C8H4N8Tl2 (C2/c) | r2SCAN+rVV10 | E_hull 243 meV atom⁻¹ | cohesive energy E_c 5.06 eV per atom | density ρ 3.91 g/cm3 | formation energy with SOC 0.146 eV per atom
BaAg2SiF8 (P2/m) | r²SCAN (remark: without LO-TO splitting) | maximum zone-center phonon frequency (no LO-TO splitting) 721 cm^-1
zircon-type LuVO4 (I41/amd), electrons | r2SCAN + spin-orbit coupling | maximum power factor per unit relaxation time (PF/τ) at room temperature 4.5 ×10¹⁰ W/(m K² s) | maximum power factor per unit relaxation time (PF/τ) at 600 K 12 ×10¹⁰ W/(m K² s) | maximum power factor per unit relaxation time (PF/τ) at 900 K 20 ×10¹⁰ W/(m K² s)
Cs2UO4 (caesium uranate) (Cmmm) | r²SCAN | hole conductivity effective mass (directional harmonic mean) 2.464 m_0